Mg₂ZnWO₆ in R3, No. 146
functional: r2SCANh
unit cell volume (hexagonal axes, 30 atoms): 316.5 Å³
volume per atom: 10.55 Å³

CuMn2SnO6 in R3
functional: DFT-PBEsol
unit cell volume (hexagonal axes): 309.2 Å³
number of atoms in the cell: 30

CsRhSb in P4/nmm, No. 129
functional: DFT-PBE
unit cell volume: 232.0 Å³
number of formula units Z: 2

PbSnSe2 in P21/m
functional: r2SCAN+rVV10
unit cell volume (Z = 2): 220.8 Å³
volume per atom: 27.60 Å³

RbRaBaPt in P3m1
functional: r2SCAN+rVV10
unit cell volume (Z = 1): 220.1 Å³

Ge₃SnO₈ in C2/m, No. 12
functional: DFT-r2SCAN
unit cell volume: 240.2 Å³
number of formula units Z: 2
volume per atom: 10.01 Å³

Sn7Ge4Si in P3m1
functional: GFN1-xTB (tight binding)
unit cell volume: 350.7 Å³
number of atoms in the cell: 12

Cu₂SnGeO₄ in Cm, No. 8
functional: rev-vdW-DF2
unit cell volume (16 atoms): 245.7 Å³
volume per atom: 15.36 Å³

Li₂AgSb in Fm3̄m, No. 225
functional: DFT-PBEsol
unit cell volume (Z = 4): 272.2 Å³

Mg₂LuAs₂ in P3̄m1, No. 164
functional: SOGGA
unit cell volume: 105.3 Å³
number of formula units Z: 1

Y₂MgSbPo₂ in P3̄m1, No. 164
functional: r2SCAN+rVV10
unit cell volume: 179.8 Å³
number of formula units Z: 1

TiIrBe₂ in Fm3̄m, No. 225
functional: DFT-r2SCAN
unit cell volume: 181.1 Å³
number of formula units Z: 4

AgHg2GaSe4 in I-42m
functional: SOGGA
unit cell volume (16 atoms): 420.0 Å³

wolframite-type manganese molybdate in P2/c, No. 13
functional: DFT-r2SCAN
unit cell volume (Z = 2): 134.0 Å³

Ta₅NbN₆ in Pmm2, No. 25
functional: DFT-r2SCAN
unit cell volume: 129.9 Å³
number of atoms in the cell: 12

Mg3GaN in Pm-3m
functional: DFT-PBEsol
unit cell volume (Z = 1): 77.28 Å³